Simulation summary

We ran PBEsol on Ni$_{5}$Pt$_{3}$CoFe$_{3}$ [Pmmm] and found that its volume of the unit cell is 143.4 Å³ and its number of atoms in the cell is 12. We ran r2SCAN on ScZr2N2 [Immm] and found that its volume of the unit cell (10 atoms) is 145.1 Å³. When monoclinic HfO$_{2}$ is calculated with PBE, the volume of the conventional unit cell (12 atoms) is 141.2 Å³. When BaMnO2 [P3121] is calculated with PBE, the unit cell volume is 204.0 Å³ and the number of formula units Z is 3. When GaTi$_{2}$P [R$\bar{3}$m] is calculated with PBEsol, the unit-cell volume (hexagonal axes) is 191.8 Å³ and the number of formula units Z is 3. When HfY$_{2}$S$_{5}$ [Pnma] is calculated with r²SCAN+rVV10, the unit cell volume (Z = 4) is 641.0 Å³ and the volume per atom is 20.03 Å³. We ran MACE-MPA-0 (machine-learned potential) on Fe$_{2}$Ca$_{3}$O$_{5}$I$_{2}$ [I4/mmm] and found that its unit-cell volume (Z = 2) is 479.1 Å³. When NiCoSi$_{2}$ [Pmn2$_{1}$] is calculated with PBEsol, the cell volume (Z = 2) is 92.77 Å³. When HfC$_{2}$N$_{4}$ [R$\bar{3}$] is calculated with r2SCAN, the unit cell volume (hexagonal axes) is 930.5 Å³, the number of atoms in the cell is 63 and the volume per atom is 14.77 Å³. When CdSb2 [P43212] is calculated with PET-OMAD-S+D3(BJ) (machine-learned potential), the unit-cell volume is 807.1 Å³, the number of formula units Z is 8 and the volume per atom is 33.63 Å³. We ran PBEsol on ZnBaLi$_{7}$ [Pmm2] and found that its unit cell volume is 211.8 Å³, its number of formula units Z is 1 and its volume per atom is 23.53 Å³. When Cr$_{2}$LiSbO$_{6}$ [Pmn2$_{1}$] is calculated with r2SCAN, the unit-cell volume is 207.2 Å³ and the number of formula units Z is 2. We ran PBEsol on B$_{6}$P [R$\bar{3}$m] and found that its volume of the unit cell (hexagonal axes) is 364.2 Å³ and its number of formula units Z is 6. We ran PBEsol on VNi3Se4 [P-43m] and found that its volume of the unit cell is 151.2 Å³ and its number of atoms in the cell is 8. When ZrTa3Ge4Te4 [I4mm] is calculated with rVV10, the cell volume (Z = 2) is 558.1 Å³ and the volume per atom is 23.25 Å³. We ran r²SCAN+U on Mn$_{2}$TeO$_{6}$ [P4$_{2}$/mnm] and found that its unit cell volume (18 atoms) is 197.3 Å³. We ran GFN1-xTB (tight binding) on Ga2AlAs3 [I-4m2] and found that its cell volume V (Z = 2) is 278.6 Å³. We ran PBE on CuRuNb$_{2}$ [I4/mmm] and found that its volume of the conventional unit cell (8 atoms) is 124.1 Å³. We ran PBE on CdLa$_{2}$S$_{4}$ [I$\bar{4}$2d] and found that its cell volume V (Z = 4) is 670.3 Å³. When GaAg$_{3}$SiO$_{5}$ [P3] is calculated with r2SCAN, the volume of the unit cell (10 atoms) is 195.0 Å³. When Ag$_{2}$PtIr [Pmm2] is calculated with PBE, the unit-cell volume (Z = 1) is 64.72 Å³. We ran r²SCAN+rVV10 on ZrAs$_{2}$Se$_{5}$ [P2$_{1}$/m] and found that its volume of the unit cell (16 atoms) is 408.2 Å³ and its volume per atom is 25.51 Å³. When V2CoPt6 [Fmmm] is calculated with r2SCAN, the unit cell volume is 518.0 Å³ and the number of atoms in the cell is 36. When ordered Sn$_{0.2}$Si$_{0.8}$C [Cm] is calculated with LDA, the unit cell volume (20 atoms) is 224.9 Å³ and the volume per atom is 11.25 Å³.